First-principles data

Rb2NiBr6 (Fm-3m) by r2SCAN+U+rVV10 => magnetic moment 0.00 μB/atom